formula, space group, case, method, remark, net moment [μB/atom]
Mo2CaO7, P21, -, HSE06, -, 0.00
Ti3FeN, Cmcm, -, r2SCAN, -, 0.00
Ni3V, -, "thin (10-10)-oriented layer, t ≈ 8 Å, outermost Ni atoms replaced with Co", BEEF-vdW, doubtful, 0.10
Ga2Pd6La3, Im-3m, -, r2SCAN, the magnetic order is undecided, 0.00
SnGaO3, P-31m, -, r2SCAN, -, 0.00
LiAlSiS4, I-4, -, r2SCAN, -, 0.00
MoK2F6, P-3m1, -, r²SCAN+U, -, 0.22
Fe13Ge3, Pm-3m, -, r2SCAN, -, 2.09
UAgTlSe4, P-1, -, r²SCAN+rVV10, -, 0.22
PtPd3Rb8Ge4O16, P-4, -, r2SCAN, -, 0.00
CuMgSc4, P4/mmm, -, r2SCAN, -, 0.42
ScHf2Sn, Cmcm, -, r2SCAN, -, 0.00